With HISS, we obtain for MoBiSr4H4 (Cmmm, #65) (remark: doubtful: the cell and its end members may not have kept one structure) an enthalpy of mixing ΔH_mix from the I4/mmm end members Sr2BiH2 and Sr2MoH2 of -50.37 meV per atom.